Calculated properties

r2SCAN meta-GGA run on orthorhombic Ti2GaB2 [Cmmm] finished: field gradient Vzz (Ti) = -1.17 ×10²¹ V/m², field gradient's asymmetry (Ti) = 0.09, quadrupole coupling size (Ti) = 6.98 MHz, highest NQR line (Ti) = 1.49 MHz, field gradient Vzz (Ga) = 1.29 ×10²¹ V/m², field gradient's asymmetry (Ga) = 0.82
r²SCAN+U run on rhombohedral Ag2UBr6 [R-3] finished: field gradient Vzz (Ag) = 1.15 ×10²¹ V/m², field gradient's asymmetry (Ag) = 0.00, field gradient Vzz (Br) = 10.8 ×10²¹ V/m², field gradient's asymmetry (Br) = 0.64, quadrupole coupling size (Br) = 80.3 MHz, highest NQR line (Br) = 42.9 MHz
r2SCAN meta-GGA run on cubic Pd6AuTe [Fm-3m] finished: field gradient Vzz (Pd) = 9.00 ×10²¹ V/m², field gradient's asymmetry (Pd) = 0.11, quadrupole coupling size (Pd) = 144 MHz, highest NQR line (Pd) = 43.0 MHz, field gradient Vzz (Au) = 0.00 ×10²¹ V/m², field gradient Vzz (Te) = 0.00 ×10²¹ V/m²
r²SCAN+rVV10 run on monoclinic C11H17NO4 [Cc] finished: field gradient Vzz (N) = -8.82 ×10²¹ V/m², field gradient's asymmetry (N) = 0.24, quadrupole coupling size (N) = 4.36 MHz, highest NQR line (N) = 3.54 MHz
r2SCAN meta-GGA run on orthorhombic Ti4CP2 [Pbam] finished: field gradient Vzz (C) = -1.50 ×10²¹ V/m², field gradient's asymmetry (C) = 0.29, field gradient Vzz (P) = 2.36 ×10²¹ V/m², field gradient's asymmetry (P) = 0.10
r2SCAN meta-GGA run on tetragonal Y2Pd5Cu2Zn [P4/mbm] finished: field gradient Vzz (Zn) = -2.12 ×10²¹ V/m², field gradient's asymmetry (Zn) = 0.00, quadrupole coupling size (Zn) = 6.25 MHz, highest NQR line (Zn) = 1.87 MHz
r²SCAN+rVV10 run on BaAg2SiTe2S2 [C2] finished: field gradient Vzz (Ba) = -2.90 ×10²¹ V/m², field gradient's asymmetry (Ba) = 0.39, quadrupole coupling size (Ba) = 16.5 MHz, highest NQR line (Ba) = 8.47 MHz, field gradient Vzz (Si) = -2.05 ×10²¹ V/m², field gradient's asymmetry (Si) = 0.38
r²SCAN+rVV10 run on monoclinic Cs2Hg3Br8 [C2/m] finished: field gradient Vzz (Cs) = 2.03 ×10²¹ V/m², field gradient's asymmetry (Cs) = 0.29, quadrupole coupling size (Cs) = 0.168 MHz, highest NQR line (Cs) = 0.036 MHz